Co3GeAl2 [P4/mmm]; DFT (PBEsol); single-crystal elastic constant C13: 149.8 GPa; single-crystal elastic constant C33: 265.9 GPa; single-crystal elastic constant C44: 110.6 GPa; maximum site-projected spin moment: 0.545 μ_B; VRH Poisson's ratio: 0.303; speed of sound (longitudinal, polycrystalline): 6.469 km s⁻¹